Q: What does Boltzmann equation in r2SCAN give for Co3 S4 Zn1 (P3m1, no. 156) (remark: without scattering by spins)?
A: The ratio of the best direction's lattice thermal conductivity to the worst's at 300 K by the Boltzmann equation in r2SCAN is 1.17, the lattice thermal conductivity in its worst direction at 300 K by the Boltzmann equation in r2SCAN is 33.20 W/(m K) and the mean lattice thermal conductivity in r2SCAN at 300 K is 36.9 W/(m K).

Q: What does Boltzmann equation in r2SCAN+rVV10 give for Ag1 La4 Te3 (P2/c, no. 13) (remark: without scattering by electrons; metallic, and in good metals electrons carry most of the heat; the lattice part leaves out scattering by electrons, so may be too high)?
A: The ratio of the best direction's lattice thermal conductivity to the worst's at 300 K by the Boltzmann equation in r2SCAN is 1.12, the lattice thermal conductivity in its worst direction at 300 K by the Boltzmann equation in r2SCAN is 8.55 W/(m K) and the mean lattice thermal conductivity at 300 K by the Boltzmann equation in r2SCAN is 8.92 W/(m K).

Q: What does Boltzmann equation in r2SCAN give for Cu2InAlSe4 (I-4)?
A: The ratio of the best direction's lattice thermal conductivity to the worst's at 300 K by the Boltzmann equation in r2SCAN is 1.03, the lattice thermal conductivity in its worst direction at 300 K by the Boltzmann equation in r2SCAN is 5.07 W/(m K), the mean width of the phonons, as a share of their frequency, in r2SCAN at 300 K is 2.4 % and the mean lattice thermal conductivity at 300 K by the Boltzmann equation in r2SCAN is 5.12 W/(m K).